First-principles data

orthorhombic Mo₅RuCuAl (space group No. 25) by r2SCAN => mean atomic volume 14.6 Å^3/atom